Computed values

Within DFT-r2SCAN, the Cu-Pt-Ni-Al compound CuPtNiAl3 (No. 38) is found to have a volume of the unit cell of 156.4 Å³, a number of atoms in the cell of 12 and a volume per atom of 13.04 Å³.
galena (PbS) (No. 225) was studied in AM05, where its unit-cell volume (8 atoms) equals 211.3 Å³.